Compound, Space group, Case, Method, Remark, Net magnetic moment [μB per atom]
hexagonal MgVB4, P6/mmm, -, r²SCAN, -, 0.0
orthorhombic RbNa2P, Pmmn, -, r2SCAN+rVV10, -, 0.0
tetragonal Mg24HgZn7O32, P4/mmm, -, r²SCAN, -, 0.0
orthorhombic Mg2PuOsO8, Cmmm, -, r²SCAN, -, 0.0
orthorhombic Ni6RuGa, Fmmm, -, r²SCAN, -, 0.6
Ba4Lu6O13, Iba2, -, r²SCAN, -, 0.0
Pt, Fm-3m, -, r2SCAN+rVV10, -, 0.0
monoclinic Al4Ge3O12, C2/m, -, HSE, -, 0.0
monoclinic CuSnO2, C2/m, -, vdW-DF-cx, -, 0.0
cubic Fe7Ge, Fm-3m, -, GGA-PBEsol, -, 2.0
TiAsTe, Immm, -, r²SCAN, -, 0.0
orthorhombic SrCuCd2F8, Cmmm, -, r²SCAN, -, 0.1
CrRh2Sn, I4/mmm, -1% uniaxial strain along [110], r²SCAN, -, 0.0
orthorhombic Au5SbS4, Pbcm, -, r2SCAN+rVV10, -, 0.0
Al6C3N2, C2/m, -, r²SCAN, -, 0.0
tetragonal LaCeO2Br2, P4mm, -, r2SCAN+rVV10, -, 0.0
cubic Tl4PbPu3O12, Im-3m, -, r2SCAN+U, -, 0.0
hexagonal Sc5Ga3, P63/mcm, -, BEEF-vdW, -, 0.0
tetragonal CuFe2InSe4, I-42m, -, r²SCAN, -, 0.0
Hf2Fe2Ir4CoNi3Ga4, Fmm2, -, GGA-PBEsol, -, 0.4
hexagonal Hf4Mo3Mn5, P-6m2, -, GGA-PBEsol, the magnetic order is undecided, 0.0
tetragonal VCrRu2, P4/mmm, -, BLYP, -, 0.7
rhombohedral La13Ti10OsO42, R3, -, r2SCAN+U, -, 0.0
TlCu3O4, P4/mmm, -, r2SCAN+U+rVV10, -, 0.0
rhombohedral HgRhF6, R-3, -, vdW-DF-C09, -, 0.1
FeIr4In3, P4/mmm, -1.2% biaxial strain in the (001) plane, HSE, -, 0.6
orthorhombic europium(II) iodide, Pnma, -, HISS, -, 2.3
SrCa7Mn5Ti3O22, P1, -, r2SCAN+U, -, 0.1
monoclinic Ba3PdV4(PO4)8, C2/m, -, r2SCAN+U, -, 0.0
rhombohedral Cu3Cr8GeS16, R3m, -, r²SCAN, -, 0.0
triclinic Cu3Nb2O8 (010) surface, P-1, 4.8 Å thick layer, r²SCAN, not the ground state, 0.2
tetragonal Hf2IrN2, I4/mmm, -, GGA-PBEsol, -, 0.0